Simulation summary

Ca2ScNbO6 (space group P4/mmm) | PBEsol | unit cell volume (10 atoms) 127.0 Å³
Y2Ni5Zn5 (space group Pmmm) | r2SCAN | unit cell volume 176.5 Å³ | number of formula units Z 1